Calculated properties

AlN/In₀.₁₈₇₅Al₀.₆₈₇₅Ga₀.₁₂₅N interface, coherently strained to (10−10)-oriented Al₀.₅₆₂₅Ga₀.₄₃₇₅N | HSE06 + SOC (remark: this method failed a lab check: barrier for holes) | valence band discontinuity ΔEv (positive if higher in AlN): -0.486 eV
AsBa₂Ga₂Ge₂ (space group C2/m) | DFT (r2SCAN) | ⟨ε2^inter⟩ (800–2500 nm): 19
AuGa₂Te₄ (space group P-42m) | r2SCAN+rVV10 | perceptual lightness L*: 61 | CIELAB a* (+ red, − green): -1 | CIELAB b* (+ yellow, − blue): -6 | chroma in the CIE L*a*b* colour space: 6
SrPt4P6 (space group C2/c) | DFT (r2SCAN) | E above hull: 0.0 meV atom⁻¹ | cohesive energy: 5.01 eV atom⁻¹ | density: 9.15 g/cm3 | spin-orbit-corrected formation energy per atom: -0.914 eV atom⁻¹
CoO₅SrTa (space group C2/c) | r2SCAN+U (remark: elastically unstable) | elastic modulus c46: 39.9 GPa
AlMo₅ (space group C2/m) | DFT (r2SCAN) | orbital-resolved DOS at EF for Mo 4d (eV⁻¹ per Mo atom): 0.52 | orbital-resolved DOS at EF for Al 3p (eV⁻¹ per Al atom): 0.20
S₃Sc₂ (space group C2/m), for T = 600 K | DFT (r2SCAN) | lattice contribution to the thermal conductivity parallel to a: 2.9 W/m-K | κph ∥ b: 2.7 W/m-K | lattice thermal conductivity along [001]: 2.4 W/m-K
MgIn3Te4 (space group Pm-3m) | r2SCAN+rVV10 | Wulff-averaged surface energy: 0.40 J/m² | equilibrium morphology flatness: 1 | elongation ratio of the Wulff shape: 1 | Wulff shape sphericity Ψ: 0.93 | energy of formation for a particle 5 nanometres in size: -0.426 eV atom⁻¹
Ge₃O₂Sc₄Y₂ (space group I4/mmm), (101) surface plane, top layer ScO, then Y | DFT (r2SCAN) | workfunction: 2.75 eV
B₂Ir₃La (space group P6/mmm) | DFT (r2SCAN) | unscreened intraband plasma energy: 3.95 eV | minimum unscreened plasma energy over polarizations: 3.46 eV | lowest plasmon energy ħω_pl: 14.01 eV | opaque-surface solar absorptance α_sol: 47 % | visible light transmission (VLT) through a 10 nm film: 21 % | width of the hyperbolic frequency range: 0.00 eV
Co₂CuSe₃ (space group P2₁/m) | r2SCAN+rVV10 | heat of formation: -0.23 eV atom⁻¹
F₅OTi₂ (space group P3₂21) | r2SCAN+U shifted to the HSE06 gap | refractive index in the long-wavelength limit: 2.09 | optical permittivity ε_opt: 4.35 | n(589 nm): 1.89 | optical birefringence (λ → ∞): 0.063 | birefringence at 589 nm: 0.239 | direct absorption onset at α = 1 μm⁻¹: 1.60 eV
hexagonal O₄PSm | DFT (PBEsol) | PBEsol Eg of the non-f bands at the Hubbard-I valence: 5.5 eV
Ga₂HgO₄ (space group Pnma), (210) surface plane | DFT (r2SCAN) | specific surface energy: 0.98 J/m²
Ba2Ir3CuSb4 (space group P-4m2) | DFT (r2SCAN) | absolute value of eQV_zz/h at the copper nucleus: 4.06 MHz | highest zero-field quadrupole resonance frequency of the Cu nuclei: 2.03 MHz
ErNb₂O₈Rb₃ (space group P-3m1) | DFT (r2SCAN) (remark: 4f levels left out) | E above hull: 0.0 meV atom⁻¹ | density: 4.73 g/cm3
Mg₈PdZn₂ (space group C2/m) | DFT (r2SCAN) | orbital-resolved DOS at EF for Pd 4d (eV⁻¹ per Pd atom): 0.066 | orbital-resolved DOS at EF for Zn 3d (eV⁻¹ per Zn atom): 0.003
CoIr on amorphous Al2O3 | r2SCAN with HSE06 band edges (remark: a learned potential made the glass; doubtful) | barrier height ΦBp: 3.54 eV
IPSr₂ (space group R-3m), keeping the Sr₂AsI lattice | mBJ (remark: doubtful) | harmonic average of the effective mass of holes over crystal directions: 1.193 mₑ
Ti2MoC3 (space group Pnma) | DFT (r2SCAN) | titanium 3d occupation number per atom: 2.7 | EF-referenced center of mass of the occupied Ti 3d partial DOS: -3.85 eV | molybdenum 4d occupation number per atom: 4.8 | carbon 2p occupation number per atom: 3.3 | EF-referenced center of mass of the occupied C 2p partial DOS: -4.16 eV
Mn₂O₆ScTa (space group P2₁/c) | r2SCAN+U | heat of formation: -2.93 eV atom⁻¹
TaCu3Po4 (space group P-43m) | r2SCAN+rVV10 | density: 9.14 g/cm3 | cohesive energy: 3.85 eV atom⁻¹
hexagonal Li3P (space group P63/mmc), interstitial Cu | hybrid DFT (HSE06) | ε(0/1+) − Ev: 1.27 eV | Ec − ε(0/1+): 0.04 eV
C₆H₂₀CuMnO₁₆ (space group P-1) | r2SCAN+U+rVV10 | saturation magnetization: 0.13 T
IrLaRh₂ (space group R-3m) | DFT (r2SCAN) | perceptual lightness L*: 83 | CIELAB a* (+ red, − green): 1 | CIELAB b* (+ yellow, − blue): 3 | chroma in the CIE L*a*b* colour space: 3
Cu₂F₈Ni (space group P2₁/c) | r2SCAN+U | density-of-states mass of conduction electrons: 3.8 mₑ | effective DOS Nc (T = 300 K): 1.9e+20 cm⁻³ | energy offset of the next same-spin conduction band: 0.01 eV | effective mass of holes: 4.7 mₑ | effective hole mass for density of states calculations: 7.1 mₑ | effective density of states at the valence band edge at 300 K: 4.8e+20 cm⁻³
MgScSe₄Y (space group Imma) | r2SCAN+rVV10 | vibrational Helmholtz energy A_vib at 50 K: 29 meV atom⁻¹ | vibrational Helmholtz energy A_vib at 100 K: 25 meV atom⁻¹ | vibrational Helmholtz energy A_vib at 200 K: 5 meV atom⁻¹ | vibrational Helmholtz energy A_vib at 298 K: -26 meV atom⁻¹ | vibrational Helmholtz energy A_vib at 600 K: -164 meV atom⁻¹ | vibrational Helmholtz energy A_vib at 1000 K: -407 meV atom⁻¹
hexagonal NbN(10-10) on top of cubic AlP(110) | r2SCAN+rVV10 (remark: this method failed a lab check: work of separation) | interface separation energy: 0.686 J/m²
Al₂S₄Sn (space group Cccm), hole-type charge carriers | r2SCAN + SOC | Seebeck coefficient (1e+18 cm⁻³ doping, 300 K): 418 μV K⁻¹ | Seebeck coefficient (1e+19 cm⁻³ doping, 300 K): 229 μV K⁻¹ | Seebeck coefficient (1e+20 cm⁻³ doping, 300 K): 108 μV K⁻¹ | Seebeck coefficient (1e+21 cm⁻³ doping, 300 K): 41 μV K⁻¹
RhSbY₂ (space group P2₁/m), Mössbauer hyperfine parameters of 121Sb | DFT (r2SCAN) | isomeric shift of Sb referred to InSb: 1.57 mm/s | Sb Mössbauer quadrupole coupling constant e²qQ: 1.42 mm/s | zz component of the Sb electric-field-gradient tensor in its principal axis system: -3.24 ×10²¹ V/m² | antimony electric field gradient (EFG) asymmetry parameter: 0.04
As₂BRb₃ (space group C2/c) | r2SCAN+rVV10 and r2SCAN | conduction-band Fröhlich electron–phonon coupling constant: 2.33 | stabilisation energy of the electron polaron: 39 meV | e⁻ polaron eff. mass: 0.78 mₑ | Frohlich coupling strength for holes: 4.61 | stabilisation energy of the hole polaron: 80 meV | polaron-renormalized hole effective mass: 6.9 mₑ
MnPdPtRh (space group Pmmm) | DFT (r2SCAN) | zz component of the Mn electric-field-gradient tensor in its principal axis system: 0.89 ×10²¹ V/m² | absolute value of eQV_zz/h at the manganese nucleus: 7.10 MHz | highest zero-field quadrupole resonance frequency of the Mn nuclei: 2.13 MHz | zz component of the Rh electric-field-gradient tensor in its principal axis system: 1.32 ×10²¹ V/m² | rhodium electric field gradient (EFG) asymmetry parameter: 0.97